First-principles data

* Y2O3 (P42/mcm): SevenNet-l3i5 (machine-learned potential) volume of the conventional unit cell (Z = 2) 163.9 Å³
* Y3Sc3In2N8 (P2/m): r²SCAN volume of the conventional unit cell (16 atoms) 207.7 Å³, volume per atom 12.98 Å³
* LaScB2Te6 (R-3, No. 148): MACE-MPA-0 (machine-learned potential) (remark: doubtful: it relaxed to a cell whose proportions differ from the given one's by over 8%) volume of the conventional unit cell (hexagonal axes) 985.3 Å³, number of formula units Z 3, volume per atom 32.84 Å³
* tetragonal Na3SbS4 (P-421c): r²SCAN volume of the conventional unit cell 373.4 Å³, number of formula units Z 2, volume per atom 23.34 Å³
* CoNb2N3 (P63/mcm, No. 193): r²SCAN volume of the conventional unit cell 244.8 Å³, number of formula units Z 4
* TiTa2W3 (P2/m, No. 10): EAM (force field) volume of the conventional unit cell 100.5 Å³, number of formula units Z 1
* Cd2(SO3)(SO4) (Pm): r²SCAN volume of the conventional unit cell 141.2 Å³, number of formula units Z 1
* cubic BaSnO3: PET-OMAD-S (machine-learned potential) volume of the conventional unit cell (5 atoms) 70.23 Å³
* K2(NH3)H2 (Amm2, No. 38): GGA-PBE volume of the conventional unit cell 543.4 Å³, number of atoms in the cell 32
* coesite (SiO2): PET-OMat-S+D3(BJ) (machine-learned potential) volume of the conventional unit cell (Z = 16) 555.9 Å³
* rock-salt AgCl (Fm-3m, No. 225): r²SCAN+rVV10 volume of the conventional unit cell 166.4 Å³, number of atoms in the cell 8
* YMoO3 (Pnma, No. 62): r²SCAN volume of the conventional unit cell 242.8 Å³, number of formula units Z 4, volume per atom 12.14 Å³
* AlCl3 (C2/m, No. 12): r²SCAN+rVV10 volume of the conventional unit cell 352.8 Å³, number of formula units Z 4
* WZrSi2 (Imm2): HSE volume of the conventional unit cell 131.0 Å³, number of atoms in the cell 8
* Y3Zr7Si8 (P-62m, No. 189): r²SCAN volume of the conventional unit cell (Z = 1) 356.0 Å³
* Hf2CN4 (P-3m1, No. 164): r²SCAN volume of the conventional unit cell 85.33 Å³, number of formula units Z 1
* La2Pd2Pb (P4/mbm): GGA-PBE volume of the conventional unit cell (10 atoms) 258.8 Å³
* KNp2S6 (Immm, No. 71): GGA-PBEsol volume of the conventional unit cell 408.3 Å³, number of formula units Z 2, volume per atom 22.68 Å³
* Ga4P2AsSb (Cm, No. 8): GGA-PBE volume of the conventional unit cell 379.6 Å³, number of formula units Z 2
* HfMoN (P4/nmm): DFT-LDA volume of the conventional unit cell 75.72 Å³, number of formula units Z 2, volume per atom 12.62 Å³
* Rb2TiTeO6 (Fm-3m, No. 225): r²SCAN+rVV10 volume of the conventional unit cell 495.2 Å³, number of atoms in the cell 40
* thortveitite-type Ca2As2O7 (C2/m): r²SCAN volume of the conventional unit cell 316.8 Å³, number of atoms in the cell 22
* YMnGa (Pnma, No. 62): r²SCAN volume of the conventional unit cell 246.2 Å³, number of atoms in the cell 12
* PbRuO4 (P-421m, No. 113): MACE-MPA-0 (machine-learned potential) volume of the conventional unit cell 155.7 Å³, number of atoms in the cell 12
* Mo2B (P-31m): PET-MAD-S 1.6 (machine-learned potential) volume of the conventional unit cell 118.0 Å³, number of atoms in the cell 9, volume per atom 13.11 Å³
* C10H12N4O5Te (P1, No. 1): HSE06+D3 volume of the conventional unit cell (Z = 1) 308.0 Å³
* BiScF6 (R-3): r²SCAN volume of the conventional unit cell (hexagonal axes) 423.1 Å³, number of formula units Z 3
* GeSc2S2Te2 (Imm2): PET-MAD-S 1.6 (machine-learned potential) volume of the conventional unit cell (Z = 2) 353.4 Å³, volume per atom 25.24 Å³
* Ti4CdAg (Pmmn): GGA-PBEsol volume of the conventional unit cell (12 atoms) 205.0 Å³, volume per atom 17.08 Å³
* Tl2DyInI6 (R3, No. 146): r²SCAN+rVV10 volume of the conventional unit cell (hexagonal axes) 1328 Å³, number of atoms in the cell 30, volume per atom 44.27 Å³
* Ti2IrCu (Fm-3m, No. 225): r²SCAN volume of the conventional unit cell (Z = 4) 233.6 Å³, volume per atom 14.60 Å³
* Eu2(BO3)Cl (P-3m1, No. 164): GGA-PBE volume of the conventional unit cell 241.5 Å³, number of atoms in the cell 14, volume per atom 17.25 Å³